Computed values

r2SCAN+U+rVV10 shifted to the HSE06 gap predicts that NaTl$_2$VBr$_6$ [R-3] has a theoretical onset above band gap of 0.25 eV, an onset of direct absorption at 10 per μm of 4.35 eV, a direct absorption at 589 nm of 0.00 per μm and an efficiency of an ideal solar cell 0.5 μm thick by direct absorption of 9.3 %. r2SCAN+U shifted to the HSE06 gap predicts that Co2PaOsO8 [Cmmm] has a theoretical onset above band gap of 0.28 eV, an onset of direct absorption at 10 per μm of 1.74 eV, a direct absorption at 589 nm of 24 per μm and an efficiency of an ideal solar cell 0.5 μm thick by direct absorption of 24.8 %. r2SCAN shifted to the HSE06 gap gives TlSn$_2$SbO$_8$ [Cmmm] a theoretical onset above band gap of 1.11 eV, an onset of direct absorption at 10 per μm of 3.96 eV, a direct absorption at 589 nm of 0.00 per μm and an efficiency of an ideal solar cell 0.5 μm thick by direct absorption of 4.1 %. r2SCAN shifted to the HSE06 gap predicts that Cu2ZnTiS4 [I-42m, tetragonal] has a theoretical onset above band gap of 0.27 eV, an onset of direct absorption at 10 per μm of 2.33 eV, a direct absorption at 589 nm of 3.5 per μm and an efficiency of an ideal solar cell 0.5 μm thick by direct absorption of 20.3 %. r2SCAN shifted to the HSE06 gap predicts that Na$_2$ScSbS$_4$ [Imma] has a theoretical onset above band gap of 0.76 eV, an onset of direct absorption at 10 per μm of 2.82 eV, a direct absorption at 589 nm of 0.00 per μm and an efficiency of an ideal solar cell 0.5 μm thick by direct absorption of 6.4 %. r2SCAN+rVV10 shifted to the HSE06 gap predicts that MgPuBr6 [P-31m] has a theoretical onset above band gap of 0.11 eV, an onset of direct absorption at 10 per μm of 3.14 eV, a direct absorption at 589 nm of 1.2 per μm and an efficiency of an ideal solar cell 0.5 μm thick by direct absorption of 17.5 %. r2SCAN+rVV10 shifted to the HSE06 gap gives Rh$_2$S$_2$IBr [Cm] a theoretical onset above band gap of 0.21 eV, an onset of direct absorption at 10 per μm of 2.16 eV, a direct absorption at 589 nm of 7.7 per μm and an efficiency of an ideal solar cell 0.5 μm thick by direct absorption of 25.3 %. r2SCAN shifted to the HSE06 gap predicts that NbON [P1] has a theoretical onset above band gap of 0.17 eV, an onset of direct absorption at 10 per μm of 2.99 eV, a direct absorption at 589 nm of 0.00 per μm and an efficiency of an ideal solar cell 0.5 μm thick by direct absorption of 6.9 %. r2SCAN shifted to the HSE06 gap gives SrZnPoO$_5$ [C2/c] a theoretical onset above band gap of 0.28 eV, an onset of direct absorption at 10 per μm of 2.74 eV, a direct absorption at 589 nm of 0.00 per μm and an efficiency of an ideal solar cell 0.5 μm thick by direct absorption of 14.1 %. r2SCAN+rVV10 shifted to the HSE06 gap predicts that manganese phosphorus triselenide (MnPSe$_3$) [R-3] has a theoretical onset above band gap of 0.04 eV, an onset of direct absorption at 10 per μm of 3.01 eV, a direct absorption at 589 nm of 0.00 per μm and an efficiency of an ideal solar cell 0.5 μm thick by direct absorption of 12.9 %. r2SCAN shifted to the HSE06 gap predicts that AgPdF$_4$ [C2/c] has a theoretical onset above band gap of 0.11 eV, an onset of direct absorption at 10 per μm of 2.20 eV, a direct absorption at 589 nm of 0.66 per μm and an efficiency of an ideal solar cell 0.5 μm thick by direct absorption of 19.3 %. r2SCAN+rVV10 shifted to the HSE06 gap gives LiInNpCl$_6$ [P-31c] a theoretical onset above band gap of 0.20 eV, an onset of direct absorption at 10 per μm of 2.30 eV, a direct absorption at 589 nm of 0.00 per μm and an efficiency of an ideal solar cell 0.5 μm thick by direct absorption of 14.9 %. r2SCAN+rVV10 shifted to the HSE06 gap predicts that K$_2$NpI$_6$ [R-3] has a theoretical onset above band gap of 0.12 eV, an onset of direct absorption at 10 per μm of 2.70 eV, a direct absorption at 589 nm of 0.00 per μm and an efficiency of an ideal solar cell 0.5 μm thick by direct absorption of 12.5 %. r2SCAN+rVV10 shifted to the HSE06 gap predicts that Rb2SnIBr5 [I4mm] has a theoretical onset above band gap of 0.39 eV, an onset of direct absorption at 10 per μm of 3.60 eV, a direct absorption at 589 nm of 0.86 per μm and an efficiency of an ideal solar cell 0.5 μm thick by direct absorption of 17.5 %. r2SCAN+rVV10 shifted to the HSE06 gap gives WMo$_2$S$_6$ [P-6m2] a theoretical onset above band gap of 0.68 eV, an onset of direct absorption at 10 per μm of 2.27 eV, a direct absorption at 589 nm of 0.76 per μm and an efficiency of an ideal solar cell 0.5 μm thick by direct absorption of 13.7 %. r2SCAN+U+rVV10 shifted to the HSE06 gap gives Cs$_2$SrCrI$_6$ [C2/m] a theoretical onset above band gap of 0.10 eV, an onset of direct absorption at 10 per μm of 5.11 eV, a direct absorption at 589 nm of 0.00 per μm and an efficiency of an ideal solar cell 0.5 μm thick by direct absorption of 5.9 %. r2SCAN shifted to the HSE06 gap gives Li$_3$Cr$_2$TiS$_6$ [C2/m] a theoretical onset above band gap of 0.22 eV, an onset of direct absorption at 10 per μm of 1.98 eV, a direct absorption at 589 nm of 13 per μm and an efficiency of an ideal solar cell 0.5 μm thick by direct absorption of 22.3 %. r2SCAN+rVV10 shifted to the HSE06 gap predicts that Tl$_2$PuGeSe$_4$ [P2/m] has a theoretical onset above band gap of 0.16 eV, an onset of direct absorption at 10 per μm of 0.90 eV, a direct absorption at 589 nm of 15 per μm and an efficiency of an ideal solar cell 0.5 μm thick by direct absorption of 4.7 %. r2SCAN shifted to the HSE06 gap + SOC predicts that Tl2Pb2USe6 [C2/m, monoclinic] has a theoretical onset above band gap of 0.12 eV, an onset of direct absorption at 10 per μm of 2.30 eV, a direct absorption at 589 nm of 4.8 per μm and an efficiency of an ideal solar cell 0.5 μm thick by direct absorption of 25.5 %. r2SCAN+rVV10 shifted to the HSE06 gap gives RbLi2AcSb2 [P-3m1] a theoretical onset above band gap of 0.60 eV, an onset of direct absorption at 10 per μm of 1.96 eV, a direct absorption at 589 nm of 38 per μm and an efficiency of an ideal solar cell 0.5 μm thick by direct absorption of 15.7 %. r2SCAN+rVV10 shifted to the HSE06 gap gives SeF [P1] a theoretical onset above band gap of 0.07 eV, an onset of direct absorption at 10 per μm of 2.91 eV, a direct absorption at 589 nm of 0.00 per μm and an efficiency of an ideal solar cell 0.5 μm thick by direct absorption of 11.7 %. r2SCAN+rVV10 shifted to the HSE06 gap predicts that Rb$_2$OsBr$_5$Cl [I4mm] has a theoretical onset above band gap of 1.20 eV, an onset of direct absorption at 10 per μm of 2.66 eV, a direct absorption at 589 nm of 0.33 per μm and an efficiency of an ideal solar cell 0.5 μm thick by direct absorption of 7.3 %. r2SCAN shifted to the HSE06 gap gives FrPt(SO$_4$)$_2$ [P-1] a theoretical onset above band gap of 0.09 eV and an efficiency of an ideal solar cell 0.5 μm thick by direct absorption of 24.7 %. r2SCAN shifted to the HSE06 gap predicts that Ce(CO$_3$)$_2$ [I-42d] has a theoretical onset above band gap of 0.05 eV, an onset of direct absorption at 10 per μm of 2.68 eV, a direct absorption at 589 nm of 0.00 per μm and an efficiency of an ideal solar cell 0.5 μm thick by direct absorption of 10.6 %.